Compound & Space group & Case & Method & Remark & Result & lab value \\
\hline
Ho2Co12P7 & No. 174 & - & DFT (r2SCAN) & - & hull distance 1 meV per atom; density of states at the Fermi level 0.40 per eV per atom; bare electronic specific heat coefficient γ 19.7 mJ/(mol K²); calculated density 8.46 g/cm^3; total magnetic moment μ_tot excluding 4f electrons 6.91 μB per formula unit & - \\
B31 rhodium germanide (RhGe) & - & - & first-order quasi-harmonic phonons in HSE06 (with r2SCAN's k-mesh correction) & - & coefficient of linear thermal expansion αL at 300 K, averaged over directions (HSE06 hybrid functional) 11.5 ppm/°C; mean linear thermal expansion coefficient from 300 to 1000 K calculated with HSE06 12.2 ppm/°C; thermodynamic Grüneisen parameter at 300 K calculated with the HSE06 hybrid functional 2.20; rate of pressure rise with temperature at constant volume (HSE06, 300 K) 5.79 MPa/K; HSE06-calculated bulk modulus in the Reuss approximation at T = 300 K 161.9 GPa; Cp(300 K) from HSE06 48.2 J/(mol K) & - \\
YPtGe2 & No. 63 & - & DFT (r2SCAN) & - & hull distance 64 meV per atom; atomisation energy per atom 5.26 eV atom⁻¹; density of states at the Fermi level 0.29 per eV per atom; bare electronic specific heat coefficient γ 2.72 mJ/(mol K²); calculated density 9.10 g/cm^3; DFT+SOC formation energy -0.866 eV atom⁻¹ & - \\
SrLa2Mg3 & P4/mmm & - & DFT (r2SCAN) & - & hull distance 23 meV per atom; atomisation energy per atom 2.56 eV atom⁻¹; density of states at the Fermi level 0.84 per eV per atom; bare electronic specific heat coefficient γ 11.82 mJ/(mol K²); calculated density 3.64 g/cm^3 & - \\
Ti3W5 & Im-3m & - & PET-OMAD-S (machine-learned potential) & - & lowest ω_opt(Γ) (< 0 if imaginary) 111.4 cm-1; linear CTE α_avg (300 K) 6.930 ppm/°C; thermodynamic Grüneisen parameter γth at 300 K 1.732; Cp at 300 K 189.60 J/(mol K); entropy S at T = 298.15 K 268.80 J/(mol K) & - \\
barium metatantalate (BaTa2O6) & No. 162 & - & PET-OMAD-S (machine-learned potential) & - & lowest ω_opt(Γ) (< 0 if imaginary) 47.05 cm-1; linear CTE α_avg (300 K) 6.562 ppm/°C; thermodynamic Grüneisen parameter γth at 300 K 0.800; Cp at 300 K 174.60 J/(mol K); entropy S at T = 298.15 K 217.62 J/(mol K) & - \\
LaCoP & No. 109 & on the lattice of LaRhP & PBEsol+DMFT & - & γel 13.341 mJ/(mol K²) & - \\
La2FeGaO6 & No. 14 & - & r2SCAN+U & - & Cv (T = 50 K) 33 J/(mol K); Cv (T = 100 K) 89 J/(mol K); Cv (T = 200 K) 167 J/(mol K); Cv (T = 298 K) 203 J/(mol K); Cv (T = 600 K) 236 J/(mol K); Cv (T = 1000 K) 244 J/(mol K) & - \\
TiHg & No. 51 & - & PBEsol+DMFT & - & γel 9.438 mJ/(mol K²) & - \\
BaMgO2 & P3121 & - & DFT (r2SCAN) & - & Cv (T = 50 K) 18.4 J/(mol K); Cv (T = 100 K) 40.4 J/(mol K); Cv (T = 200 K) 68.4 J/(mol K); Cv (T = 298 K) 82.0 J/(mol K); Cv (T = 600 K) 94.4 J/(mol K); Cv (T = 1000 K) 97.6 J/(mol K) & - \\
Cu9In4:Ni,Zn (11 Ni_Cu per 36 Cu sites, 6 Zn_In per 16 In sites) & - & - & DFT (r2SCAN) & it fails the test of stability & (V_compound − V_elements)/V_elements -7.85 %; heat of formation -0.0632 eV/atom; decomposition energy (compound minus competing phases) 0.0574 eV/atom & - \\
AgFeSnSe4 & No. 74 & +1% biaxial strain in the (001) plane & PBEsol+DMFT & - & γel 35.770 mJ/(mol K²) & - \\
Ba3Ca4Ag4 & Immm & - & DFT (r2SCAN) & - & hull distance 45 meV per atom; atomisation energy per atom 2.54 eV atom⁻¹; density of states at the Fermi level 0.82 per eV per atom; bare electronic specific heat coefficient γ 21.3 mJ/(mol K²); calculated density 4.25 g/cm^3 & - \\
NH3 & P213 & - & r2SCAN+rVV10 & - & Cv (T = 50 K) 8.0 J/(mol K); Cv (T = 100 K) 20.0 J/(mol K); Cv (T = 200 K) 34.8 J/(mol K); Cv (T = 298 K) 42.4 J/(mol K); Cv (T = 600 K) 57.6 J/(mol K); Cv (T = 1000 K) 70.4 J/(mol K) & - \\
ZrTi2Co9 & No. 166 & - & DFT (r2SCAN) & - & hull distance 50 meV per atom; atomisation energy per atom 4.96 eV atom⁻¹; density of states at the Fermi level 1.04 per eV per atom; bare electronic specific heat coefficient γ 29.3 mJ/(mol K²); calculated density 7.89 g/cm^3 & - \\
RhNi4 & No. 87 & - & PBEsol+DMFT & - & γel 52.30 mJ/(mol K²) & - \\
Ba2SnTe3 & P-3m1 & - & r2SCAN+rVV10 & - & phonon entropy at 50 K 70.8 J/(mol K); phonon entropy at 100 K 153.6 J/(mol K); phonon entropy at 200 K 250.8 J/(mol K); phonon entropy at 298 K 309.6 J/(mol K); phonon entropy at 600 K 413.4 J/(mol K); phonon entropy at 1000 K 489.6 J/(mol K) & - \\
A15 Nb3Bi & - & - & DFT (r2SCAN) & - & phonon entropy at 50 K 12.0 J/(mol K); phonon entropy at 100 K 44.4 J/(mol K); phonon entropy at 200 K 99.2 J/(mol K); phonon entropy at 298 K 136.0 J/(mol K); phonon entropy at 600 K 204.0 J/(mol K); phonon entropy at 1000 K 254.4 J/(mol K) & - \\
Ag9In4 with Au on 7 of 36 Ag sites and Sb on 3 of 16 In sites & - & - & DFT (r2SCAN) & it fails the test of stability & (V_compound − V_elements)/V_elements -5.84 %; heat of formation -0.0600 eV/atom; decomposition energy (compound minus competing phases) 0.061 eV/atom & - \\
Rh7In & No. 225 & - & PBEsol+DMFT & - & γel 25.432 mJ/(mol K²) & - \\
Au3In alloyed with Ni at 5 of 18 Au positions & - & - & DFT (r2SCAN) & - & (V_compound − V_elements)/V_elements -7.87 %; heat of formation -0.0931 eV/atom; decomposition energy (compound minus competing phases) 0.0471 eV/atom & - \\
Rb2AgGaF6 & No. 225 & - & DFT (r2SCAN) & - & phonon entropy at 50 K 54 J/(mol K); phonon entropy at 100 K 135 J/(mol K); phonon entropy at 200 K 256 J/(mol K); phonon entropy at 298 K 342 J/(mol K); phonon entropy at 600 K 506 J/(mol K); phonon entropy at 1000 K 631 J/(mol K) & - \\
Mg3V2O8 & Cmce & - & DFT (r2SCAN) & - & V(300 K) 11.14 Å³/atom; density ρ at T = 300 K 3.47 g/cm^3; bulk modulus K0 in the static approximation 120 GPa; inverse compressibility at 0 K 117 GPa; inverse compressibility at 300 K 115 GPa; heat capacity at constant pressure (T = 300 K) 235 J/(mol K) & density = 3.473 g/cm³ (orthorhombic, calculated from X-ray cell) \\
Nb2Co3Ga2 & No. 160 & - & DFT (r2SCAN) & - & hull distance 66 meV per atom; atomisation energy per atom 4.97 eV atom⁻¹; density of states at the Fermi level 0.23 per eV per atom; bare electronic specific heat coefficient γ 3.85 mJ/(mol K²); calculated density 8.53 g/cm^3 & - \\